Computed values

* CaCu₂GaGe (calcium copper gallium germanide) in I4mm, tetragonal: PET-OMat-S (machine-learned potential) lowest Γ-point phonon frequency excluding acoustic modes (imaginary reported as negative) 51.76 cm^-1